Task: estimate the r²SCAN result for hexagonal Ti₆Sn₂As (P-62m).
Answer: unit cell volume 161.3 Å³, number of formula units Z 1 and volume per atom 17.92 Å³